wurtzite GaN (space group P63mc), C on N's site next to Li on Ga's site by r2SCAN (remark: C_N–Li_Ga can rearrange into a lower defect) → metastable charge-state transition level (+1/+2) referenced to the VBM 0.64 eV, metastable charge-state transition level (0/+1) referenced to the VBM 1.34 eV, metastable charge-state transition level (−1/0) referenced to the VBM 0.28 eV, metastable charge-state transition level (−2/−1) referenced to the VBM 0.85 eV
cubic SrYB12 (space group No. 225) by r2SCAN → electric field gradient (EFG) V$_{zz}$ at strontium nuclei 0.00 ×10²¹ V/m², electric field gradient (EFG) V$_{zz}$ at yttrium nuclei 0.00 ×10²¹ V/m², electric field gradient (EFG) V$_{zz}$ at boron nuclei -1.16 ×10²¹ V/m², EFG asymmetry parameter η at the B site 0.14, magnitude of the B quadrupole coupling constant 1.14 MHz, maximum boron nuclear quadrupole resonance (NQR) frequency 0.571 MHz
Sr$_3$P$_6$O$_6$N$_8$ (space group P$\bar{3}$, trigonal), O$_{N}$, site 6g at 0.03 0.33 0.39 by HSE06 → charge-state transition level (−1/+1) referenced to the VBM 3.55 eV, charge-state transition level (−1/+1) under the CBM 2.46 eV
Mg$_8$V$_5$O$_{16}$ (space group P1, triclinic) by r2SCAN+U → shear modulus of elasticity 87 GPa, elastic modulus (E) 221 GPa